{"formula": "ErRh4B4 (erbium rhodium boride)", "sg": "P42/nmc, no. 137", "xc": "DFT-r2SCAN", "plasma energy [eV]": 3.80, "root-mean-square Fermi velocity [×10⁵ m/s]": 3.70, "figure of merit ρ0λ [×10⁻¹⁶ Ω m²]": 13.6, "lowest free-carrier plasma energy [eV]": 3.32, "ωp,max [eV]": 4.02, "electrical resistivity times electron mean free path (ρ·λ) for transport along the best axis [×10⁻¹⁶ Ω m²]": 12.7}